TM predicts that trigonal Y2BaSe3 (P-3m1) (P-3m1 ordering) (remark: doubtful: it includes the strain energy of another functional's geometry) has a total energy with respect to the C2/m-ordered phase of 20.40 meV atom⁻¹.